DFT results

| crystal | symmetry | functional | result |
|---|---|---|---|
| ordered Ba0.25Sr0.75S | P4/mmm | r2SCAN+D3(BJ) | cell volume (8 atoms) 229.1 Å³ |
| OsCaSrH6 | F-43m | SCAN | cell volume (36 atoms) 405.5 Å³; volume per atom 11.26 Å³ |
| SiBrCl2 | C2/m | r2SCAN+D4 | unit cell volume 496.0 Å³; number of formula units Z 4 |
| AuSr2N | R-3m | GGA-PBEsol | unit cell volume (hexagonal axes) 279.9 Å³; number of atoms in the cell 12 |
| Al3Ti2 | I4/mmm | GGA-PBEsol | volume of the conventional unit cell (Z = 2) 162.7 Å³; volume per atom 16.27 Å³ |
| MgTe | P42/mnm | B1WC | unit cell volume (Z = 4) 276.3 Å³; volume per atom 34.53 Å³ |
| BiSbO4 | Cmmm | vdW-DF-cx | unit cell volume (Z = 2) 179.3 Å³ |
| Pb3Ge2S5 | R-3m | LDA | unit cell volume (hexagonal axes) 660.8 Å³; number of atoms in the cell 30 |
| HgAgSBr | P2/m | r2SCAN+rVV10 | unit cell volume 204.1 Å³; number of atoms in the cell 8 |
| IrSn2 | Fm-3m | LDA | cell volume V 253.0 Å³; number of formula units Z 4 |
| Al2ZnCoSc4 | R-3m | GGA-PBEsol | volume of the unit cell (hexagonal axes, 24 atoms) 425.1 Å³; volume per atom 17.71 Å³ |
| PtPu | Pm-3m | r²SCAN | cell volume 42.96 Å³; number of atoms in the cell 2; volume per atom 21.48 Å³ |
| CuCoLaLi | C2 | PET-OMat-S (machine-learned potential) | conventional cell volume (8 atoms) 151.9 Å³ |
| InZnZrHf | P4mm | LDA | cell volume 74.68 Å³; number of atoms in the cell 4; volume per atom 18.67 Å³ |
| CuNaH2S2 | C2 | r²SCAN | volume of the conventional unit cell (Z = 2) 232.8 Å³ |
| CoPS3 | C2/m | PBE+U | volume of the conventional unit cell 456.4 Å³; number of atoms in the cell 20 |
| Al2LuYO6 | I-42m | PBE+SOC | conventional cell volume (Z = 2) 204.1 Å³; volume per atom 10.20 Å³ |
| Nb4CrMoB4 | P4/m | HSE | unit-cell volume (10 atoms) 116.7 Å³; volume per atom 11.67 Å³ |
| BeTe | F-43m | r2SCANh | cell volume V (Z = 4) 180.6 Å³; volume per atom 22.57 Å³ |
| AlHfRh2 | I4/mmm | r²SCAN | unit cell volume 122.6 Å³; number of formula units Z 2 |
| Ru2Si3 | I4/mmm | LDA | cell volume V 126.2 Å³; number of formula units Z 2; volume per atom 12.62 Å³ |
| InAl3AsBi3 | Amm2 | PBEsol+SOC | unit cell volume (16 atoms) 496.1 Å³; volume per atom 31.01 Å³ |
| hexagonal-diamond Ge | P6_3/mmc | GFN1-xTB (tight binding) | volume of the unit cell (4 atoms) 97.40 Å³ |
| CaSrBa2S4 | P2/m | GGA-PBEsol | cell volume 223.8 Å³; number of formula units Z 1 |
| Bi4Pt4Zr2Hf | I-42m | r²SCAN | conventional cell volume 540.5 Å³; number of formula units Z 2 |
| GaB4N3P2 | Imm2 | r²SCAN | cell volume V (Z = 2) 187.7 Å³ |
| BiTl4 | P-3m1 | PET-OMat-S (machine-learned potential) | volume of the unit cell (5 atoms) 159.2 Å³; volume per atom 31.84 Å³ |
| HfZn3AlGa2 | P1 | PET-MAD-S 1.6 (machine-learned potential) | conventional cell volume 249.4 Å³; number of atoms in the cell 14; volume per atom 17.82 Å³ |
| VTa2Si2C5 | P3m1 | r2SCAN+SOC | unit cell volume 119.6 Å³; number of atoms in the cell 10 |
| Nb2Ta2AsSb3 | Pmm2 | PET-OMat-S (machine-learned potential) | unit cell volume 165.0 Å³; number of atoms in the cell 8 |
| PbRaSO6 | P312 | GGA-PBEsol | unit cell volume (Z = 1) 135.9 Å³ |
| ordered GaSb0.75P0.25 | P-43m | GGA-PBE | cell volume 220.0 Å³; number of atoms in the cell 8 |